Computed values

NbTaLi$_{2}$O$_{6}$ (R3), tungsten at the niobium position by hybrid DFT (HSE06) (remark: further charges may be stable) → photoluminescence linewidth at 300 K for recombination of a valence-band hole with the defect in charge state 0 0.71 eV
AlIn$_{3}$As$_{4}$ (P$\bar{4}$3m), chromium at the indium position by r2SCAN+rVV10 with HSE06 band edges → emission linewidth at 300 K for electron capture by the +1 charge state 0.25 eV